PET-OMat-S (machine-learned potential) predicts that AuZn5 [P21/m] has a cell volume V of 188.9 Å³ and a number of formula units Z of 2.

r²SCAN+rVV10 predicts that SrAu2SiSe4 [C2221] has a cell volume V of 806.4 Å³, a number of atoms in the cell of 32 and a volume per atom of 25.20 Å³.

r2SCAN predicts that tetragonal AlHf2 [I4/mmm, No. 139] has a cell volume V of 120.5 Å³ and a number of formula units Z of 2.

PET-OMat-S (machine-learned potential) gives PdNiSn4 [P4/mmm] a cell volume V of 133.4 Å³ and a number of atoms in the cell of 6.

r2SCAN gives tetragonal Au2SrO4 [I4_1/a, No. 88] a cell volume V (28 atoms) of 393.1 Å³.

PBEsol predicts that orthorhombic Mg4CdS3Te2 [Imm2, No. 44] has a cell volume V of 534.1 Å³ and a number of atoms in the cell of 20.

r2SCAN gives rhombohedral PdRbF6 [R-3, No. 148] a cell volume V (hexagonal axes) of 364.3 Å³, a number of formula units Z of 3 and a volume per atom of 15.18 Å³.

HSE06+D3(BJ) gives VS2 [P63mc] (remark: not the ground state; doubtful) a cell volume V of 93.78 Å³, a number of atoms in the cell of 6 and a volume per atom of 15.63 Å³.

r2SCAN gives CaPrNi2O6 [Pmn21] a cell volume V (Z = 2) of 211.8 Å³ and a volume per atom of 10.59 Å³.

r2SCAN predicts that Ca2NiWO6 [P21/c] has a cell volume V of 228.2 Å³ and a number of formula units Z of 2.

r²SCAN+rVV10 predicts that cubic PbZr6Te [Pm-3, No. 200] has a cell volume V (8 atoms) of 178.0 Å³ and a volume per atom of 22.25 Å³.

r²SCAN+SOC gives TiGa2Al [I4/mmm] a cell volume V of 122.6 Å³ and a number of formula units Z of 2.